DFT results

At the r2SCAN level, a random alloy of Ba2Sn0.889Zr0.111O4 (I4/mmm) shows a volume per atom of 16.5 Å³ per atom.
At the r2SCAN level, CaAu3Sb (P21/c, #14) shows a volume per atom of 22.0 Å³ per atom.
According to r2SCAN+rVV10, ZrAsTe (Immm, #71) has a volume per atom of 22.8 Å³ per atom.
According to r2SCAN, AcNiSn (Pnma, #62) has a volume per atom of 24.3 Å³ per atom.
At the OFR2 level, CMo2 (P-3m1, #164) shows a volume per atom of 12.4 Å³ per atom.
At the SevenNet-l3i5 (machine-learned potential) level, BaRh2P2 (I4/mmm, #139) shows a volume per atom of 20.2 Å³ per atom.
At the PET-OMat-S (machine-learned potential) level, inverse Heusler Fe2CoSi (F-43m) shows a volume per atom of 11.0 Å³ per atom.
At the r2SCAN+rVV10 level, Sr2SeCl2 (R-3m, #166) shows a volume per atom of 30.9 Å³ per atom.
At the r2SCAN level, Ba2SrAs2 (P-3m1) (+0.75% biaxial strain in the (0001) plane) shows a volume per atom of 36.9 Å³ per atom.
According to PET-OMAD-S (machine-learned potential), Rb2GeCl5Br (I4mm, #107) has a volume per atom of 27.8 Å³ per atom.
At the r2SCANh level, Fe2VAl (P4/mmm, #123) shows a volume per atom of 12.8 Å³ per atom.
At the B3LYP level, calcium metavanadate (CaV2O6) (C2/m, #12) (remark: it relaxed far from the starting structure) shows a volume per atom of 15.6 Å³ per atom.
At the r2SCAN level, Ba3ThRu2O9 (C2/c, #15) shows a volume per atom of 15.2 Å³ per atom.
According to r2SCAN, magnesium peroxide (MgO2) (Immm, #71) has a volume per atom of 9.5 Å³ per atom.
At the r2SCAN+U level, EuCr(PO4)2 (C2/c, #15) shows a volume per atom of 11.9 Å³ per atom.
At the r2SCAN+rVV10 level, La3BiO2Se (R3m) shows a volume per atom of 24.9 Å³ per atom.